With r2SCAN with HSE06 band edges, we obtain for a neodymium-for-scandium substitution (Nd_{Sc}) in MgSc2S4 [Fd-3m] (under the most favorable growth conditions for the defect) a charge-state +2 formation energy (EF at the VB maximum) of 1.64 eV and a charge-state 0 formation energy (EF at the VB maximum) of 0.70 eV. Calculations on MoGeBi [P-4m2] with r2SCAN+rVV10 yield a net spin moment of 0.00 μB/atom. With r2SCAN+rVV10, we obtain for Ca3LuSb3 [Cc] a formation energy relative to the convex hull of 7 meV per atom, a crystal binding energy relative to isolated atoms of 4.05 eV per atom, a mass per unit volume of 5.45 g cm⁻³ and a formation energy per atom including spin-orbit coupling of -1.243 eV per atom. Calculations on ZrCoGa [P-62m] with r2SCAN yield a ρλ figure of merit along the worst transport axis of 27.9 ×10⁻¹⁶ Ω m² and a spin polarization of the current of 9 %.